DFT results

HSE06 predicts that NiCu2 (space group P-3m1, no. 164) (+2.25% strain applied along the [11-20] axis) has a lowest zone-centre optic mode frequency (negative when imaginary) of 96.10 cm⁻¹. LDA predicts that HfRuNiSi2 (space group I-4m2) has a lowest zone-centre optic mode frequency (negative when imaginary) of 117.7 cm⁻¹. r2SCAN+D3(BJ) gives Kr (space group P63/mmc) a lowest zone-centre optic mode frequency (negative when imaginary) of 23.84 cm⁻¹. MACE-MPA-0 (machine-learned potential) gives Pd5Bi (space group Cmme, no. 67) a lowest zone-centre optic mode frequency (negative when imaginary) of 49.83 cm⁻¹. r²SCAN gives 15R-SiC ((11-20) in-plane biaxial strain of +1.6%) a lowest zone-centre optic mode frequency (negative when imaginary) of 168.3 cm⁻¹. PET-OMAD-S (machine-learned potential) predicts that Ag2GaBSe4 (space group I-4) has a lowest zone-centre optic mode frequency (negative when imaginary) of 24.75 cm⁻¹, a lattice thermal conductivity (κxx + κyy + κzz)/3 at room temperature of 0.966 W/m-K, a κL (⊥ c, 300 K) of 1.033 W/m-K, a c-axis lattice thermal conductivity at room temperature of 0.833 W/m-K and an average κL at room temperature (isotopically pure) of 0.975 W/m-K. PBEsol gives CsBeP (space group P-6m2) a lowest zone-centre optic mode frequency (negative when imaginary) of 93.08 cm⁻¹. HSEsol predicts that Ba2Mg3Zn (space group R-3m) has a lowest zone-centre optic mode frequency (negative when imaginary) of 64.94 cm⁻¹. PET-OMat-S (machine-learned potential) predicts that HfRu2In (space group P4/mmm, no. 123) has a lowest zone-centre optic mode frequency (negative when imaginary) of 101.1 cm⁻¹. HSE06 predicts that CoInSi (space group P21/m) has a lowest zone-centre optic mode frequency (negative when imaginary) of 106.7 cm⁻¹. PET-OMat-S (machine-learned potential) gives V2Mn (space group I4/mmm, no. 139) a lowest zone-centre optic mode frequency (negative when imaginary) of 225.7 cm⁻¹. PBEsol predicts that ScSbS (space group P4/nmm, no. 129) has a lowest zone-centre optic mode frequency (negative when imaginary) of 48.81 cm⁻¹, an ab-plane electron-phonon resistivity at room temperature of 8.786 μΩ·cm, a ρc (phonon-limited, 300 K) of 200.6 μΩ·cm, a λe-ph of 0.333 and an electron mean free path at room temperature of 12.82 nm. AM05 predicts that SrMgO2 (space group P4/nmm, no. 129) (using the BaMgO2 cell parameters) has a lowest zone-centre optic mode frequency (negative when imaginary) of 23.07 cm⁻¹, a relative permittivity εr (electronic contribution, averaged over directions) of 3.668, a polarization-averaged long-wavelength refractive index of 1.915 and a birefringence Δn (ne − no) of 0.065. HSE06 predicts that ZrNi2Ag3 (space group P6/mmm, no. 191) has a lowest zone-centre optic mode frequency (negative when imaginary) of -75.29 cm⁻¹. PBEsol gives CoCu2 (space group C2/m, no. 12) a lowest zone-centre optic mode frequency (negative when imaginary) of 149.9 cm⁻¹. r²SCAN gives CsKNb2O6 (space group R3m, no. 160) a lowest zone-centre optic mode frequency (negative when imaginary) of 142.8 cm⁻¹, a relative permittivity εr (electronic contribution, averaged over directions) of 4.582, a polarization-averaged long-wavelength refractive index of 2.141 and a birefringence Δn (ne − no) of -0.156. r2SCAN+D3(BJ) gives PbCdBr2I2 (space group C2/m, no. 12) a lowest zone-centre optic mode frequency (negative when imaginary) of 33.13 cm⁻¹. PBEsol gives Sn3S2BrCl (space group Cm) (on the lattice of Pb3S2BrCl) a lowest zone-centre optic mode frequency (negative when imaginary) of 22.40 cm⁻¹. AM05 predicts that rocksaline MgMoN2 (-1% strain applied along the [0001] axis) has a lowest zone-centre optic mode frequency (negative when imaginary) of 126.2 cm⁻¹, a relative permittivity εr (electronic contribution, averaged over directions) of 11.47 and a polarization-averaged long-wavelength refractive index of 3.386. HSE06 gives Cu2CdSiS2Te2 (space group C2, no. 5) (+2% strain along the [001] axis, no transverse cell relaxation) a lowest zone-centre optic mode frequency (negative when imaginary) of 53.88 cm⁻¹. PBEsol predicts that LaPt4Al3 (space group R-3m, no. 166) ((11-20) in-plane biaxial strain of +0.75%) has a lowest zone-centre optic mode frequency (negative when imaginary) of 64.84 cm⁻¹. PBEsol predicts that TiVW6 (space group P4/mmm, no. 123) has a lowest zone-centre optic mode frequency (negative when imaginary) of 127.7 cm⁻¹, an ab-plane electron-phonon resistivity at room temperature of 4.546 μΩ·cm, a ρc (phonon-limited, 300 K) of 4.516 μΩ·cm, a λe-ph of 0.195 and an electron mean free path at room temperature of 19.68 nm. PET-OMat-S (machine-learned potential) predicts that Lu2RuNi3 (space group R-3m, no. 166) ((10-10) in-plane biaxial strain of -3.6%, no out-of-plane cell relaxation) has a lowest zone-centre optic mode frequency (negative when imaginary) of 103.2 cm⁻¹. PET-OMat-S (machine-learned potential) predicts that ordered Pb2Si0.5Ge2.5 (space group Cm, no. 8) has a lowest zone-centre optic mode frequency (negative when imaginary) of 25.85 cm⁻¹. PBEsol predicts that NbNi4Ga (space group C2/m) has a lowest zone-centre optic mode frequency (negative when imaginary) of 117.9 cm⁻¹. PBEsol predicts that YTiWIr2 (space group I-4m2, no. 119) has a lowest zone-centre optic mode frequency (negative when imaginary) of 115.3 cm⁻¹, an ab-plane electron-phonon resistivity at room temperature of 20.94 μΩ·cm, a ρc (phonon-limited, 300 K) of 35.98 μΩ·cm, a λe-ph of 0.353 and an electron mean free path at room temperature of 6.325 nm. r²SCAN predicts that Al2Se2Te (space group I41md) has a lowest zone-centre optic mode frequency (negative when imaginary) of 49.37 cm⁻¹, a relative permittivity εr (electronic contribution, averaged over directions) of 5.317, a polarization-averaged long-wavelength refractive index of 2.306 and a birefringence Δn (ne − no) of -0.063. PET-MAD-S 1.6+D3(BJ) (machine-learned potential) predicts that Mg2PbSiSb4 (space group I-4) (+0.8% biaxial strain in the (001) plane) has a lowest zone-centre optic mode frequency (negative when imaginary) of 42.39 cm⁻¹. PET-OMat-S (machine-learned potential) predicts that Bi2O2S (space group P-3m1) (+2% biaxial strain in the (0001) plane) has a lowest zone-centre optic mode frequency (negative when imaginary) of 59.27 cm⁻¹. PBEsol predicts that La2CdO2 (space group I4/mmm, no. 139) has a lowest zone-centre optic mode frequency (negative when imaginary) of 64.82 cm⁻¹. HSE06 gives NaGaAs (space group C2/m, no. 12) a lowest zone-centre optic mode frequency (negative when imaginary) of 83.41 cm⁻¹. PBEsol predicts that CoAl (space group P213, no. 198) has a lowest zone-centre optic mode frequency (negative when imaginary) of 141.2 cm⁻¹.